DFT results

H$_{2}$InI$_{3}$Br$_{2}$ (space group P1, no. 1) was studied in r²SCAN+D4, where its heat of formation equals -0.59 eV/atom.
Mo$_{2}$Pd$_{2}$GeSi (space group Pmc2$_{1}$, no. 26) was studied in DFT-HSE06, where its heat of formation equals -0.31 eV/atom.
Within RPBE, HfB$_{2}$O$_{5}$ (space group P2$_{1}$/c, no. 14) is found to have a heat of formation of -2.59 eV/atom.
brownmillerite-type Sr$_{2}$Co$_{2}$O$_{5}$ (space group Ima2, no. 46) was studied in r²SCAN+D4, where its heat of formation equals -2.13 eV/atom.
VW3(PO4)6 (space group P1) was studied in r²SCAN+U, where its heat of formation equals -2.38 eV/atom.
IrCo$_{2}$PtSi$_{4}$ (space group Pmmm, no. 47) was studied in PET-OMat-S (machine-learned potential), where its heat of formation equals -0.27 eV/atom.
ScTi$_{5}$ (space group P$\bar{6}$2m, no. 189) was studied in DFT-r2SCAN, where its heat of formation equals 0.03 eV/atom.
Mn$_{4}$GeC$_{2}$As (space group P$\bar{6}$m2, no. 187) was studied in DFT-r2SCAN, where its heat of formation equals -0.07 eV/atom.
Within AM05, Hf$_{2}$GeN (space group P6$_{3}$/mmc, no. 194) is found to have a heat of formation of -1.22 eV/atom.
SnSiO$_{4}$ (space group P2/c, no. 13) was studied in BEEF-vdW, where its heat of formation equals -2.08 eV/atom.
langasite-type Ca$_{3}$Ga$_{3}$Si$_{2}$NbO$_{14}$ was studied in r²SCAN+D3(BJ) (remark: doubtful: it includes the strain energy of another functional's geometry), where its heat of formation equals -2.91 eV/atom.
Y$_{5}$B (space group Cmcm, no. 63) was studied in DFT-r2SCAN, where its heat of formation equals -0.08 eV/atom.
HfNb3S6 (space group R-3) was studied in r²SCAN-L (remark: doubtful: it includes the strain energy of another functional's geometry), where its heat of formation equals -1.29 eV/atom.
Within DFT-r2SCAN, Cu$_{5}$O$_{4}$(PO$_{4}$)$_{2}$ (space group P$\bar{1}$, no. 2) is found to have a heat of formation of -1.22 eV/atom.
Within PBE+D3, SrIn2As2 (space group P63/mmc) is found to have a heat of formation of -0.60 eV/atom.
BaIrAgGe (space group P4/nmm) was studied in DFT-r2SCAN, where its heat of formation equals -0.48 eV/atom.